Calculated properties

When Si3C2 glass (2.417 g/cm3) is calculated with r²SCAN with HSE06's shift (remark: a learned potential made the glass; this method failed a lab check: refractive index), the n(633 nm) is 3.299.

We ran r²SCAN with HSE06's shift on indium tin oxide glass (In0.79Sn0.21O1.605) (remark: a learned potential made the glass) and found that its n(633 nm) is 2.141.

We ran r²SCAN with HSE06's shift on Zn0.46Ga0.32Sn0.22Ox glass (remark: a learned potential made the glass) and found that its n(633 nm) is 2.008.

When silicon-nitrogen glass (64 at.% Si and 36 at.% N, 2.630 g/cm3) is calculated with r²SCAN with HSE06's shift (remark: a learned potential made the glass; this method failed a lab check: refractive index), the n(633 nm) is 3.251.